DFT results

Formula & Symmetry & Case & Method & Result \\
\hline
SrP2O6 (strontium metaphosphate) & P2_1/c & evaluated at temperature T = 600 K & r2SCAN meta-GGA & ω at 50% κph accumulation (100 nm grains) 95 cm-1; ω at 90% κph accumulation (100 nm grains) 784 cm-1 \\
TaVIn & Imma & - & HSE06 hybrid DFT & lowest zone-center optical phonon frequency (negative if imaginary) 40.61 cm-1 \\
La2Pd6Ge3 & P-62m & - & r2SCAN meta-GGA & abs. cross section per particle volume (small sphere in water, 400–700 nm) 17 μm²/μm³; abs. cross section per particle volume (small sphere in water, 700–1350 nm) 5.4 μm²/μm³ \\
NbCo & Cmcm & - & r2SCAN meta-GGA & Nb 4d projected DOS at the Fermi level (states/eV per Nb atom) 0.46; Co 3d projected DOS at the Fermi level (states/eV per Co atom) 0.28 \\
cadmium silicon diphosphide chalcopyrite & - & - & derived from AMSET without the carriers' screening of phonons (r2SCAN's bands fitted to HSE06's, with spin-orbit coupling), and from the phonons' Boltzmann equation (r2SCAN+rVV10) & p-type zT_max at 600 K with κ_lat extrapolated from 300 K 0.259 \\
I-42d AgGaTe2(101) on Fm-3m PbS(111) & - & - & r2SCAN+rVV10 & interface separation energy 0.482 J m-2; minimum distance across the interface d_min 2.45 Å; interface dipole (ID) 1.07 eV \\
cubic NaCl (100) grown on cubic ZrOS (110), fit 2 & - & - & r2SCAN+rVV10 & interface separation energy 0.520 J m-2; minimum distance across the interface d_min 2.53 Å; interface dipole (ID) -1.04 eV \\
SrCaO2 & R-3m & evaluated at temperature T = 600 K & r2SCAN meta-GGA & upper cut-off frequency enclosing 50% of the integrated spectral thermal conductivity κ(ω) 85 cm-1; upper cut-off frequency enclosing 90% of the integrated spectral thermal conductivity κ(ω) 255 cm-1 \\